{"formula": "Sc3GaO", "sg": "P6_3/mmc", "xc": "HSE06", "volume of the unit cell (10 atoms) [Å³]": 166.6}
{"formula": "TiSn", "sg": "Pnma", "xc": "PBEsol", "volume of the unit cell [Å³]": 157.3, "number of formula units Z": 4}
{"formula": "CdHg3Te4", "sg": "Amm2", "xc": "PBEsol", "volume of the unit cell [Å³]": 584.7, "number of formula units Z": 2, "volume per atom [Å³]": 36.54}
{"formula": "VCo3Se6", "sg": "R-3", "xc": "r2SCAN", "volume of the unit cell (hexagonal axes, Z = 3) [Å³]": 536.2}
{"formula": "cobalt aluminide (CoAl)", "sg": "R-3m", "xc": "SevenNet-0 (machine-learned potential)", "volume of the unit cell (hexagonal axes, 6 atoms) [Å³]": 69.81}
{"formula": "Mg4MnO5", "sg": "P2/c", "xc": "r2SCAN+U", "volume of the unit cell [Å³]": 192.6, "number of formula units Z": 2}
{"formula": "TaRh2Zn", "sg": "Pmmm", "xc": "r2SCAN", "volume of the unit cell (4 atoms) [Å³]": 58.40, "volume per atom [Å³]": 14.60}
{"formula": "BiSbSeTe2", "sg": "Cm", "xc": "PBE+D3(BJ)", "volume of the unit cell [Å³]": 305.9, "number of atoms in the cell": 10, "volume per atom [Å³]": 30.59}
{"formula": "IrGe", "sg": "Pnma", "xc": "rVV10", "volume of the unit cell [Å³]": 133.1, "number of formula units Z": 4}
{"formula": "ZrTi5AlSb2", "sg": "Amm2", "xc": "PET-OMAD-S (machine-learned potential)", "volume of the unit cell (18 atoms) [Å³]": 333.4, "volume per atom [Å³]": 18.52}
{"formula": "ReTeSe", "sg": "P-1", "xc": "r2SCAN+rVV10", "volume of the unit cell (12 atoms) [Å³]": 280.4}
{"formula": "Tl23Cu8TcBr48", "sg": "P-1", "xc": "r2SCAN+U+rVV10", "volume of the unit cell (80 atoms) [Å³]": 2346}
{"formula": "Sr2GdAs2P4", "sg": "P2_1/c", "xc": "PBE+U", "volume of the unit cell [Å³]": 439.4, "number of formula units Z": 2}
{"formula": "V2Rh", "sg": "I4/mmm", "xc": "PBEsol", "volume of the unit cell (Z = 2) [Å³]": 79.47}
{"formula": "PbS", "sg": "Amm2", "xc": "PET-OMAD-S (machine-learned potential)", "volume of the unit cell (Z = 6) [Å³]": 345.1}
{"formula": "vanadium disilicide (VSi2)", "sg": "Fddd", "xc": "HISS", "volume of the unit cell (Z = 8) [Å³]": 292.1}
{"formula": "Ca2UPuP4", "sg": "P2/m", "xc": "r2SCAN", "volume of the unit cell [Å³]": 192.6, "number of atoms in the cell": 8}
{"formula": "Al2AsSbO8", "sg": "P222", "xc": "PBE+D3(BJ)", "volume of the unit cell [Å³]": 182.3, "number of formula units Z": 1}
{"formula": "VMn4Al3", "sg": "P4/mmm", "xc": "r2SCAN", "volume of the unit cell (Z = 1) [Å³]": 112.3}
{"formula": "Al2SeS", "sg": "P3m1", "xc": "r2SCAN+D3(BJ)", "volume of the unit cell [Å³]": 371.7, "number of atoms in the cell": 16}
{"formula": "HfZr3O8", "sg": "R-3m", "xc": "r2SCAN", "volume of the unit cell (hexagonal axes) [Å³]": 393.7, "number of formula units Z": 3}
{"formula": "La2RuAlO6", "sg": "Fm-3m", "xc": "r2SCAN", "volume of the unit cell [Å³]": 462.6, "number of formula units Z": 4, "volume per atom [Å³]": 11.57}
{"formula": "GeSi4C", "sg": "Imm2", "xc": "PET-OMat-S (machine-learned potential)", "volume of the unit cell [Å³]": 207.5, "number of atoms in the cell": 12}
{"formula": "V4GaSnN2", "sg": "P-6m2", "xc": "r2SCAN", "volume of the unit cell [Å³]": 102.6, "number of atoms in the cell": 8}
{"formula": "CuHg2InSe4", "sg": "I-42m", "xc": "PBEsol", "volume of the unit cell [Å³]": 421.7, "number of atoms in the cell": 16}
{"formula": "Ni2Cu3", "sg": "C2/m", "xc": "LDA", "volume of the unit cell (Z = 2) [Å³]": 104.9}
{"formula": "Mg2ZrGeO6", "sg": "R3", "xc": "MACE-MPA-0 (machine-learned potential)", "volume of the unit cell (hexagonal axes) [Å³]": 329.9, "number of atoms in the cell": 30}
{"formula": "Nd3Mn8Sn4", "sg": "P6_3mc", "xc": "PBE", "volume of the unit cell [Å³]": 577.2, "number of formula units Z": 2}
{"formula": "Ni2Cu4Al", "sg": "R3m", "xc": "PBEsol", "volume of the unit cell (hexagonal axes, 21 atoms) [Å³]": 240.5, "volume per atom [Å³]": 11.45}
{"formula": "Zr3PdPt2Zn3In3", "sg": "Imm2", "xc": "HSE06", "volume of the unit cell (24 atoms) [Å³]": 429.5, "volume per atom [Å³]": 17.90}
{"formula": "Y3HfZn2Al6", "sg": "R3m", "xc": "PET-OMat-S (machine-learned potential)", "volume of the unit cell (hexagonal axes) [Å³]": 692.4, "number of formula units Z": 3}
{"formula": "Na3CoIn3O8", "sg": "R-3m", "xc": "r2SCAN+U", "volume of the unit cell (hexagonal axes, 45 atoms) [Å³]": 562.5}